At the r2SCAN level, the point defect v_Fe^{0} in Ba2Fe2OS2F2 (space group #139) shows a change in total supercell magnetisation on introducing a vacancy of 4 μB.
At the r2SCAN+rVV10 level, the point defect v_Se^{0} in 3R-MoSe2 shows a change in total supercell magnetisation on introducing a vacancy of 0.00 μB.
According to r2SCAN, the point defect v_N^{0} in wurtzite AlN (space group #186) has a change in total supercell magnetisation on introducing a vacancy of 1 μB.
At the r2SCAN level, the point defect v_Ag^{0} in AgCuSe2 (space group #12) shows a change in total supercell magnetisation on introducing a vacancy of 0.00 μB.
At the r2SCAN level, the point defect v_N^{0} in YbSiN2 (space group #122) shows a change in total supercell magnetisation on introducing a vacancy of 1 μB.
At the r2SCAN level, the point defect v_Ba^{0} in Ba8Pt5 (space group #166) shows a change in total supercell magnetisation on introducing a vacancy of 0.00 μB.
At the r2SCAN level, a neutral N vacancy in Ti3NbN4 (space group Pm-3m) shows a change in total supercell magnetisation on introducing a vacancy of 0.00 μB.
According to r2SCAN+rVV10, the point defect v_Se^{0} in Cd4Se3S (space group #31) has a change in total supercell magnetisation on introducing a vacancy of 0.00 μB.